Computed values

Within r2SCAN, Ba4Ge3O10 (I4/mmm, #139) is found to have an E_f of -2.46 eV per atom.
Within SCAN+rVV10, Fe2Pt7 (Fmmm) (remark: doubtful: it includes the strain energy of another functional's geometry) is found to have an E_f of -0.32 eV per atom.
Within r2SCAN, YCo2NiB (P4/mmm, #123) is found to have an E_f of -0.26 eV per atom.
InGaSb (P63/mmc, #194) was studied in rev-vdW-DF2, where its E_f equals 0.03 eV per atom.
Within r2SCAN+SOC, In2GaBP4 (I-42m, #121) is found to have an E_f of -0.26 eV per atom.
Within MACE-MPA-0 (machine-learned potential), tungsten diboride (Pmmn, #59) is found to have an E_f of -0.33 eV per atom.
Within r2SCAN+U, Li2SrCoO4 (I-42m) is found to have an E_f of -1.99 eV per atom.
Within SCAN+rVV10, NaMnSe2 (I-4m2, #119) is found to have an E_f of -0.82 eV per atom.
Ba4Sn5Ge2 (P2/m) was studied in r2SCAN, where its E_f equals -0.63 eV per atom.
RhPS (Pca21, #29) was studied in r2SCAN, where its E_f equals -0.87 eV per atom.
Within r2SCAN+rVV10, CsPt2Bi2 (I4/mmm, #139) is found to have an E_f of -0.28 eV per atom.
Within LDA, MgSe2 (P-3m1, #164) is found to have an E_f of -0.46 eV per atom.
Zr5Te4 (I4/m, #87) was studied in r2SCAN, where its E_f equals -0.96 eV per atom.
WTaMoRu5 (Cm, #8) was studied in LDA (remark: doubtful: it includes the strain energy of another functional's geometry), where its E_f equals -0.07 eV per atom.
Within PBEsol, FeSbTe (P21/c, #14) is found to have an E_f of -0.23 eV per atom.
Ga3N2P (Cmc21, #36) was studied in PBEsol, where its E_f equals -0.43 eV per atom.
Within r2SCAN, Na2LiPdF6 (P21/c, #14) is found to have an E_f of -2.45 eV per atom.
ordered Ge0.5Sn0.5S0.5Te0.5 (R3m, #160) was studied in r2SCAN, where its E_f equals -0.21 eV per atom.
Within PBEsol, FrSm63 (Fm-3m, #225) is found to have an E_f of 0.04 eV per atom.
Within vdW-DF-cx, inyoite (CaB3O3(OH)5·4H2O) (remark: it relaxed far from the starting structure) is found to have an E_f of -1.59 eV per atom.
Within r2SCAN+rVV10, MgGa2Te2Se2 (R-3m, #166) is found to have an E_f of -0.79 eV per atom.
Within r2SCAN+rVV10, La2Ge3Te5Se5 (Pmn21, #31) is found to have an E_f of -0.82 eV per atom.
Within LDA, Sc4ZrAg5 (P4/mmm, #123) (remark: doubtful: it includes the strain energy of another functional's geometry) is found to have an E_f of -0.25 eV per atom.
CaCu4Ge2 (R-3m) was studied in r2SCAN, where its E_f equals -0.24 eV per atom.
TiRuAl (Amm2, #38) was studied in SCAN, where its E_f equals -0.53 eV per atom.
ordered Hf0.5Zr0.25Ti0.25Se2 (C2/m, #12) was studied in BEEF-vdW (remark: doubtful: it includes the strain energy of another functional's geometry), where its E_f equals -1.24 eV per atom.
Sc4InGaN6 (P2/m, #10) was studied in rSCAN (remark: doubtful: it includes the strain energy of another functional's geometry), where its E_f equals -1.46 eV per atom.
Within r2SCAN+rVV10, NH4TlBr3 (P1, #1) is found to have an E_f of -0.62 eV per atom.
Within r2SCAN+rVV10, NpTe3 (Cmcm) is found to have an E_f of -0.96 eV per atom.
Within r2SCAN, ordered Sn0.5Si0.5O2 (I41/amd, #141) is found to have an E_f of -2.30 eV per atom.
Y7MnAl24O48 (P1, #1) was studied in r2SCAN, where its E_f equals -3.37 eV per atom.
Within HSE06, BaNi2Ga2 (I4/mmm, #139) (remark: doubtful: it includes the strain energy of another functional's geometry) is found to have an E_f of -0.25 eV per atom.